Calculated properties

- tetragonal vanadyl molybdate (VMoO5) (space group P4/n): r²SCAN+U+rVV10 conventional cell volume (Z = 2) 177.2 Å³
- tetragonal Mg2Sc2Li (space group I4/mmm): PBEsol cell volume (Z = 2) 217.0 Å³
- CdGeAsSb (space group Cc): SevenNet-0 (machine-learned potential) volume of the unit cell 466.7 Å³, number of formula units Z 4
- monoclinic palladium diselenide (PdSe2) (space group P21/c): r²SCAN+rVV10 cell volume 131.5 Å³, number of atoms in the cell 6, volume per atom 21.92 Å³
- cubic KBaP (space group F-43m): SOGGA cell volume 424.2 Å³, number of formula units Z 4, volume per atom 35.35 Å³
- W10O29 (space group P2/m): HSE06 unit cell volume (Z = 2) 1068 Å³
- GaInAsSb (space group R3m): PBEsol volume of the unit cell (hexagonal axes) 349.7 Å³, number of formula units Z 3, volume per atom 29.14 Å³
- triclinic TiCO3 (space group P-1): r²SCAN+U+rVV10 unit-cell volume 915.2 Å³, number of formula units Z 16
- monoclinic NaSr2Fe2N3 (space group C2/c): PBEsol unit cell volume 498.2 Å³, number of formula units Z 4
- FeSi-type PtAl: r2SCAN unit cell volume (Z = 4) 116.1 Å³
- monoclinic MgOBr (space group C2/m): LDA unit cell volume 198.0 Å³, number of atoms in the cell 12
- hexagonal Y4As2Se3 (space group P-6m2): LDA volume of the unit cell 234.2 Å³, number of formula units Z 1, volume per atom 26.02 Å³
- AgAlTe2 (space group I-42d): PBEsol unit cell volume (Z = 4) 478.5 Å³
- tetragonal Zr3Hg2H4 (space group I4/mmm): r²SCAN+rVV10 volume of the unit cell 235.6 Å³, number of atoms in the cell 18
- tetragonal SrCo2Ge2 (space group I4/mmm): BLYP unit cell volume (10 atoms) 190.6 Å³, volume per atom 19.06 Å³
- trigonal Sn2O (space group P-3m1): LDA unit cell volume (Z = 1) 55.20 Å³
- ideal β-cristobalite germanium dioxide (space group Fd-3m): PET-OMat-S (machine-learned potential) unit cell volume 509.4 Å³, number of formula units Z 8
- Li2Ni2C (space group P4/mmm): r²SCAN+rVV10 cell volume (Z = 1) 54.50 Å³
- GeSi4C5 (space group P3m1): r2SCAN cell volume V 106.4 Å³, number of formula units Z 1, volume per atom 10.64 Å³
- rhombohedral AgFe2IO6 (space group R3): r2SCAN cell volume V (hexagonal axes, Z = 3) 369.0 Å³
- rock-salt cadmium sulfide: r2SCAN unit-cell volume 162.2 Å³, number of atoms in the cell 8
- orthorhombic Mg2NiIn3 (space group Cmcm): r2SCAN volume of the unit cell (24 atoms) 516.0 Å³, volume per atom 21.50 Å³
- tetragonal Mg2AgGaSe4 (space group I-42m): PBEsol volume of the unit cell 403.2 Å³, number of atoms in the cell 16, volume per atom 25.20 Å³
- rhombohedral KLaO2 (space group R-3m): MACE-MPA-0 (machine-learned potential) conventional cell volume (hexagonal axes, Z = 3) 230.2 Å³